Simulation summary

At the r2SCAN level, YScCuAl (space group F-43m) shows a colour CIELAB (L*) of 73, a colour CIELAB (a*) of 3, a colour CIELAB (b*) of 7 and a colour CIELAB (C*) of 8.
At the r2SCAN level, La₃Pt₄Sn₄ (space group Immm, #71) shows a colour CIELAB (L*) of 69, a colour CIELAB (a*) of 0.00, a colour CIELAB (b*) of 3 and a colour CIELAB (C*) of 3.
According to r2SCAN, Ru₂MoGa (space group P4/mmm, #123) has a colour CIELAB (L*) of 80, a colour CIELAB (a*) of -1, a colour CIELAB (b*) of 2 and a colour CIELAB (C*) of 3.
At the r2SCAN level, Sc₆MoBi₂ (space group P6̄2m, #189) shows a colour CIELAB (L*) of 73, a colour CIELAB (a*) of 6, a colour CIELAB (b*) of -1 and a colour CIELAB (C*) of 6.
According to r2SCAN, YPd9Bi2 (space group P4/mmm) has a colour CIELAB (L*) of 82, a colour CIELAB (a*) of 0.00, a colour CIELAB (b*) of 3 and a colour CIELAB (C*) of 3.
At the r2SCAN level, Sc₄GeN₂S (space group P6̄m2, #187) shows a colour CIELAB (L*) of 73, a colour CIELAB (a*) of -1, a colour CIELAB (b*) of 5 and a colour CIELAB (C*) of 5.
According to r2SCAN, Ca₃Cu₂Zn₉ (space group Immm, #71) has a colour CIELAB (L*) of 88, a colour CIELAB (a*) of -1, a colour CIELAB (b*) of 7 and a colour CIELAB (C*) of 7.
According to r2SCAN, Sc₂IrIn₈ (space group P4/mmm, #123) has a colour CIELAB (L*) of 83, a colour CIELAB (a*) of -1, a colour CIELAB (b*) of 3 and a colour CIELAB (C*) of 3.
According to r2SCAN, Sc₄O₃N (space group Pm3̄m, #221) has a colour CIELAB (L*) of 95, a colour CIELAB (a*) of -3, a colour CIELAB (b*) of 11 and a colour CIELAB (C*) of 12.
At the r2SCAN level, ScPd₄Ga₂Al (space group R3̄m, #166) shows a colour CIELAB (L*) of 75, a colour CIELAB (a*) of -3, a colour CIELAB (b*) of 4 and a colour CIELAB (C*) of 5.
According to r2SCAN, Ca₂Rh₁₂Si₇ (space group P6̄, #174) has a colour CIELAB (L*) of 79, a colour CIELAB (a*) of 1, a colour CIELAB (b*) of 2 and a colour CIELAB (C*) of 2.
At the r2SCAN level, Y₄Pd₁₂Si (space group Im3̄m, #229) shows a colour CIELAB (L*) of 78, a colour CIELAB (a*) of -1, a colour CIELAB (b*) of -2 and a colour CIELAB (C*) of 2.
According to r2SCAN, Mg₂NiAu₈ (space group Immm, #71) has a colour CIELAB (L*) of 87, a colour CIELAB (a*) of -2, a colour CIELAB (b*) of 8 and a colour CIELAB (C*) of 8.
According to r2SCAN+rVV10, Ag2SnTe3 (space group Imm2) has a colour CIELAB (L*) of 59, a colour CIELAB (a*) of 1, a colour CIELAB (b*) of -7 and a colour CIELAB (C*) of 8.
According to r2SCAN, SrMg₂Zn₂Ge₂ (space group R3̄m, #166) has a colour CIELAB (L*) of 78, a colour CIELAB (a*) of 4, a colour CIELAB (b*) of -6 and a colour CIELAB (C*) of 7.
At the r2SCAN level, CaScZnGa (space group F4̄3m, #216) shows a colour CIELAB (L*) of 77, a colour CIELAB (a*) of 3, a colour CIELAB (b*) of -2 and a colour CIELAB (C*) of 3.
At the r2SCAN level, LaRuZn₄ (space group Cmmm, #65) shows a colour CIELAB (L*) of 76, a colour CIELAB (a*) of -2, a colour CIELAB (b*) of -2 and a colour CIELAB (C*) of 3.
According to r2SCAN, La₂NiB₁₀ (space group Pbam, #55) has a colour CIELAB (L*) of 69, a colour CIELAB (a*) of 1, a colour CIELAB (b*) of 8 and a colour CIELAB (C*) of 8.
According to r2SCAN, YMg₂Au₂Ga₂ (space group R3̄m, #166) has a colour CIELAB (L*) of 70, a colour CIELAB (a*) of 0.00, a colour CIELAB (b*) of -1 and a colour CIELAB (C*) of 2.
At the r2SCAN level, Ba₃In₂GeSi (space group Imm2, #44) shows a colour CIELAB (L*) of 72, a colour CIELAB (a*) of 0.00, a colour CIELAB (b*) of -3 and a colour CIELAB (C*) of 3.
At the r2SCAN level, FePt4Au (space group P4/mmm) shows a colour CIELAB (L*) of 86, a colour CIELAB (a*) of 1, a colour CIELAB (b*) of 3 and a colour CIELAB (C*) of 3.
According to r2SCAN, Ta₆AlGe (space group Pm3̄, #200) has a colour CIELAB (L*) of 80, a colour CIELAB (a*) of -3, a colour CIELAB (b*) of 2 and a colour CIELAB (C*) of 3.
According to r2SCAN, Mg₃NbPt₄ (space group P4/mmm, #123) has a colour CIELAB (L*) of 83, a colour CIELAB (a*) of -1, a colour CIELAB (b*) of 5 and a colour CIELAB (C*) of 5.
According to r2SCAN, Y₂NiGa₃ (space group Cm, #8) has a colour CIELAB (L*) of 75, a colour CIELAB (a*) of 2, a colour CIELAB (b*) of 1 and a colour CIELAB (C*) of 2.
According to r2SCAN, Zr₂Nb (space group C2/m, #12) has a colour CIELAB (L*) of 78, a colour CIELAB (a*) of 2, a colour CIELAB (b*) of 1 and a colour CIELAB (C*) of 2.
According to r2SCAN, Ta₃Mn₂Ru (space group P4/mmm, #123) has a colour CIELAB (L*) of 80, a colour CIELAB (a*) of -1, a colour CIELAB (b*) of -1 and a colour CIELAB (C*) of 1.
At the r2SCAN level, La₂NiGe (space group P2₁/m, #11) shows a colour CIELAB (L*) of 75, a colour CIELAB (a*) of -1, a colour CIELAB (b*) of 0.00 and a colour CIELAB (C*) of 1.
According to r2SCAN, NbPdAl (space group I4mm, #107) has a colour CIELAB (L*) of 78, a colour CIELAB (a*) of 1, a colour CIELAB (b*) of 3 and a colour CIELAB (C*) of 3.
At the r2SCAN level, CaNiAs (space group P6̄m2, #187) shows a colour CIELAB (L*) of 71, a colour CIELAB (a*) of 8, a colour CIELAB (b*) of 1 and a colour CIELAB (C*) of 8.
At the r2SCAN level, Sc8GeP3Te4 (space group R-3m) shows a colour CIELAB (L*) of 66, a colour CIELAB (a*) of 3, a colour CIELAB (b*) of 2 and a colour CIELAB (C*) of 3.
According to r2SCAN, Cu₄PdS₄ (space group I4̄2m, #121) has a colour CIELAB (L*) of 67, a colour CIELAB (a*) of 23, a colour CIELAB (b*) of 16 and a colour CIELAB (C*) of 28.
According to r2SCAN, Pd2AgSn8 (space group C2/m) has a colour CIELAB (L*) of 87, a colour CIELAB (a*) of 1, a colour CIELAB (b*) of 1 and a colour CIELAB (C*) of 1.